Simulation summary

| Compound | Space group | System | Functional | Remark | me* [m0] |
|---|---|---|---|---|---|
| trigonal CsSrInBr6 | #149 | - | vdW-DF3-opt2 | - | 0.61 |
| monoclinic C2P2O6S2 | #15 | P = 6 GPa | HSE12s | - | 1.10 |
| orthorhombic K2LiAgBr2Cl2 | #25 | - | DFT-r2SCAN | - | 0.41 |
| monoclinic Ga2BNP2 | #8 | - | DFT (LDA) | doubtful: the gap is so narrow that the bands may be inverted | 0.35 |
| Ba2AlSbO6 | Fm-3m | - | DFT-PBEsol | - | 0.24 |
| SrLaCuAlO5 | Pbcm | - | DFT-r2SCAN | - | 1.20 |
| CsKNbVN4 | F-43m | 1 + 1 superlattice | SCAN | - | 0.34 |
| orthorhombic Rb2TiSeS2 | #63 | - | r2SCAN+rVV10 | - | 1.10 |
| Ca2TiSn2O8 | C2/m | - | DFT-r2SCAN | - | 0.71 |
| monoclinic Y4CoSe3 | #13 | - | DFT-r2SCAN | - | 0.88 |
| CsCl-type BaS | - | P = 3 GPa | DFT-r2SCAN | - | 0.37 |
| tetragonal In2B3N5 | #119 | - | DFT-r2SCAN | - | 0.23 |
| monoclinic GaAl3InBAs6 | #8 | - | r2SCAN+D3(BJ) | - | 0.15 |
| monoclinic FePtSb6 | #12 | - | r2SCAN+rVV10 | - | 0.30 |
| rhombohedral RbNa2SbCl6 | #146 | - | r2SCAN+rVV10 | - | 1.80 |
| monoclinic Sr2VCl6 | #14 | - | r2SCAN+U+rVV10 | - | 11.00 |